We ran HSE on VPdPt (No. 70) (remark: doubtful: it includes the strain energy of another functional's geometry) and found that its relative energy vs. Pmmm ordering is -7.131 meV per atom.